formula	symmetry	case	theory	result
Ca$_{2}$PdZn$_{16}$	R3m	-	r2SCAN	mean atoms-in-molecules (AIM) charge on Ca 1.37 e; mean atoms-in-molecules (AIM) charge on Pd -0.69 e; mean atoms-in-molecules (AIM) charge on Zn -0.13 e
Na$_{3}$U$_{3}$SnS$_{8}$	R$\bar{3}$m	-	r2SCAN	minimum uranium–sulfur bond distance d$_{min}$ 2.73 Å; minimum tin–sulfur bond distance d$_{min}$ 2.84 Å; minimum sodium–sulfur bond distance d$_{min}$ 2.93 Å
Ba$_{2}$Cu$_{2}$FeF$_{12}$	P$\bar{1}$	-	r²SCAN+U	spacing between the uppermost valence band and the next one of like spin 1.21 eV
ordered Mg$_{0.25}$Cd$_{0.5}$Zn$_{0.25}$Se	P$\bar{4}$2m	neutral vacant Se site, calculated in a cell of 32 atoms	HSE06	calculated maximum bandgap in the neighbourhood of the Fermi energy 2.322 eV; calculated electronic gap between occupied and empty levels 2.322 eV
Fe$_{3}$Al$_{4}$	I4/mmm	-	r²SCAN+SOC	density of electronic states g(E) within roughly 0.2 eV on either side of the Fermi level 0.609 states/eV per atom; largest on-site spin moment 2.420 μB; maximum on-site orbital magnetic moment (absolute value) 0.045 μB
K2Te2	P-62m	-	r²SCAN+rVV10	G 7.9 GPa; Young modulus 20.3 GPa; Poisson's ratio 0.28; mass density 3.31 g cm⁻³; bulk modulus −V(∂P/∂V) 15.7 GPa; A^U 0.38
Hf2ON2	P1	-	r2SCAN	energy above the convex hull 0.0 meV/atom; cohesive energy 7.50 eV/atom; mass density 10.49 g cm⁻³; heat of formation with spin-orbit effects included -2.465 eV/atom
K$_{2}$PdBr$_{4}$F$_{2}$	C2/m	-	HSE06	calculated smallest valence-to-conduction band separation at the same k-point 2.07 eV; calculated E$_{g}$^SOC 1.37 eV